PET-OMat-S (machine-learned potential) predicts that rhombohedral LiMn₄O₈ (R3̄m) has a unit cell volume (hexagonal axes) of 449.7 Å³ and a number of formula units Z of 3.
r2SCAN+rVV10 predicts that tetragonal La₂SiO₄(SO₄) (I4̄) has a unit cell volume of 297.4 Å³ and a number of atoms in the cell of 24.
hybrid DFT (HSE06) gives kesterite Cu₂ZnSiS₄ a unit cell volume (Z = 2) of 293.3 Å³.
BEEF-vdW gives tetragonal Au₆InGe (I4/mmm) a unit cell volume of 313.0 Å³ and a number of formula units Z of 2.
PET-OMAD-S (machine-learned potential) predicts that CaGaGeH (P3m1) has a unit cell volume of 67.72 Å³ and a number of atoms in the cell of 4.
DFT (r2SCAN) gives orthorhombic Cd₂HgSTe₂ (Imm2) a unit cell volume (Z = 2) of 382.4 Å³ and a volume per atom of 31.86 Å³.
PET-OMat-S (machine-learned potential) gives tetragonal Mn₃B₂ (P4/mbm) a unit cell volume of 88.67 Å³ and a number of formula units Z of 2.
DFT (r2SCAN) predicts that rhombohedral BaNi₂Ge (R3̄m) has a unit cell volume (hexagonal axes) of 245.5 Å³ and a number of atoms in the cell of 12.
r2SCAN+rVV10 predicts that monoclinic Rh₄Pd₂Hg₇Pb₅ (Cm) has a unit cell volume of 760.3 Å³, a number of atoms in the cell of 36 and a volume per atom of 21.12 Å³.
PET-OMAD-S (machine-learned potential) predicts that trigonal VWSi₂C₄ (P3m1) has a unit cell volume (8 atoms) of 89.04 Å³.
DFT (PBE) gives NbMo3 (R-3m) a unit cell volume (hexagonal axes, Z = 3) of 195.1 Å³.
DFT (r2SCAN) gives monoclinic Ho₂Lu₄O₉ (Cm) a unit cell volume of 393.9 Å³ and a number of atoms in the cell of 30.
DFT (PBE) predicts that D019 LaAl₃ has a unit cell volume (Z = 2) of 179.1 Å³ and a volume per atom of 22.39 Å³.
DFT (r2SCAN) gives ordered Hf₀.₅Zr₀.₅O₂ (I4̄m2) a unit cell volume of 169.1 Å³, a number of atoms in the cell of 12 and a volume per atom of 14.10 Å³.
r2SCAN+rVV10 gives rhombohedral KLaS₂ (R3̄m) a unit cell volume (hexagonal axes, Z = 3) of 344.0 Å³.
r2SCAN+rVV10 gives cubic PrThSbTe (F4̄3m) a unit cell volume (Z = 4) of 463.5 Å³.
r2SCAN+U gives hexagonal CaNiO₃ (P6₃/mmc) a unit cell volume of 109.1 Å³ and a number of atoms in the cell of 10.
AM05 predicts that Al2O3 (R-3) has a unit cell volume (hexagonal axes, 30 atoms) of 270.5 Å³.
DFT (r2SCAN) gives tetragonal Mg₁₂GaP₃N₄ (P4/mmm) a unit cell volume of 292.4 Å³ and a number of formula units Z of 1.
PET-OMAD-S (machine-learned potential) gives α-MoB₂ a unit cell volume of 25.89 Å³, a number of atoms in the cell of 3 and a volume per atom of 8.631 Å³.
DFT (r2SCAN) predicts that tetragonal La₂Mn₂O₃Se₂ (I4/mmm) has a unit cell volume of 323.5 Å³ and a number of atoms in the cell of 18.
PET-OMat-S (machine-learned potential) predicts that cubic Ta₁₂CoRh₃ (Fm3̄) has a unit cell volume (64 atoms) of 1089 Å³.
r2SCAN+U gives rhombohedral Rb₇Mn₄F₁₈ (R3m) a unit cell volume (hexagonal axes, Z = 3) of 1854 Å³.
r2SCAN+rVV10 gives Ag2AlF5 (Immm) a unit cell volume of 202.4 Å³ and a number of formula units Z of 2.